## Mg3CdTeS3 (space group R3m), +0.5% uniaxial strain along [11-20]
PET-OMat-S (machine-learned potential) results
mean atomic volume: 26.4 Å^3/atom

## intermetallic ZrAuAl (space group P63/mmc, no. 194), +1.5% uniaxial strain along [11-20]
BEEF-vdW results
mean atomic volume: 18.8 Å^3/atom